Simulation summary

We ran r2SCAN+rVV10 on P-6m2 TaN(10-10) on P-43m Cu3TaTe4(100) (remark: this method failed a lab check: work of separation) and found that its work per unit area to separate the interface into two free surfaces is 0.82 J/m2.
When CuZn (110) on a B-terminated ScB2 (11−21) (aluminium diboride type) substrate is calculated with r2SCAN+rVV10, the reversible work per unit area to separate the interface into two free surfaces is 3.22 J/m2, the adhesion energy Wad (capped at twice the metal's surface energy) is 3.22 J/m2, the equilibrium wetting angle θeq is 7 deg and the interlayer distance at the interface is 1.44 Å.
We ran r2SCAN+rVV10 on cubic Ir (111) with a fcc Al (111) overlayer, coincidence cell 2 and found that its work per unit area to separate the interface into two free surfaces is 4.72 J/m2, its shortest distance across the interface is 2.40 Å and its Φ(Al) − Φ(Ir) is -1.51 eV.
When fcc Pt (100) with an orthorhombic Y3Ge5 (001) overlayer is calculated with r2SCAN+rVV10, the work per unit area to separate the interface into two free surfaces is 4.85 J/m2, the shortest distance across the interface is 2.42 Å and the Φ(Y3Ge5) − Φ(Pt) is -1.53 eV.
When rhombohedral KDyS2 (0001) with a rock-salt LiI (100) overlayer, coincidence cell 3 is calculated with r2SCAN+rVV10, the work per unit area to separate the interface into two free surfaces is 0.159 J/m2, the shortest distance across the interface is 3.53 Å and the interface dipole Δ is 0.233 eV.
We ran r2SCAN+rVV10 on trigonal GaPO4 (10-12) with a fcc Pb (110) overlayer (remark: this method failed a lab check: work of separation) and found that its work per unit area to separate the interface into two free surfaces is 1.07 J/m2.
We ran r2SCAN+rVV10 on hexagonal K3P (10-10) with an orthorhombic AlGaN2 (100) [wurtzite (11-20)] overlayer and found that its work per unit area to separate the interface into two free surfaces is 0.747 J/m2, its shortest distance across the interface is 2.44 Å and its interface dipole Δ is 2.21 eV.
When rhombohedral Bi2Se3 (0001) with an α-GaGeTe (0001) overlayer is calculated with r2SCAN+rVV10, the work per unit area to separate the interface into two free surfaces is 0.277 J/m2 and the shortest distance across the interface is 3.83 Å.
When palmierite-type Ba3V2O8 (0001) with a cuprite Cu2O (111) overlayer is calculated with r2SCAN+rVV10, the work per unit area to separate the interface into two free surfaces is 0.909 J/m2, the shortest distance across the interface is 1.90 Å and the interface dipole Δ is 3.29 eV.
When hexagonal Ba4Ta2O9 (10-10) with a cubic YP (100) overlayer is calculated with r2SCAN+rVV10 (remark: this method failed a lab check: work of separation), the work per unit area to separate the interface into two free surfaces is 0.52 J/m2.
When P-4m2 Si3Ge(112) [diamond structure (110)] on Cmc21 Zn2PN3(100) is calculated with r2SCAN+rVV10, the work per unit area to separate the interface into two free surfaces is 1.86 J/m2, the shortest distance across the interface is 1.79 Å and the interface dipole Δ is 1.41 eV.
We ran r2SCAN+rVV10 on cubic BeS (110) with a Td-WTe2 (001) overlayer (remark: this method failed a lab check: work of separation) and found that its work per unit area to separate the interface into two free surfaces is 0.235 J/m2.
We ran r2SCAN+rVV10 on orthorhombic ScGe2 (001) with a CrB-type TaB (111) overlayer and found that its work per unit area to separate the interface into two free surfaces is 3.18 J/m2, its shortest distance across the interface is 2.07 Å and its Φ(TaB) − Φ(ScGe2) is 0.27 eV.
When Na (110) on a KMgF3 (110) (cubic perovskite type) substrate is calculated with r2SCAN+rVV10 (remark: this method failed a lab check: a work of adhesion's change between two substrates), the reversible work per unit area to separate the interface into two free surfaces is 0.39 J/m2, the adhesion energy Wad (capped at twice the metal's surface energy) is 0.39 J/m2 and the equilibrium wetting angle θeq is 60 deg.
We ran r2SCAN+rVV10 on cubic ZnSe (110) with a mullite-type Bi2Al4O9 (010) overlayer and found that its work per unit area to separate the interface into two free surfaces is 0.39 J/m2, its shortest distance across the interface is 1.98 Å and its interface dipole Δ is -1.31 eV.
When Pmn21 Cu2HgSiSe4(110) on I4/mmm Bi2O2Se(112) is calculated with r2SCAN+rVV10, the work per unit area to separate the interface into two free surfaces is 0.43 J/m2, the shortest distance across the interface is 2.66 Å and the interface dipole Δ is 0.72 eV.